- CuZn3 (space group Pmm2): DFT-r2SCAN bulk modulus K 115 GPa
- tetragonal HfO2(100) on a tetragonal HfSiO4(101) substrate: r²SCAN+rVV10 separation work 2.61 J m-2, shortest film–substrate distance 2.01 Å, interfacial dipole shift 0.194 eV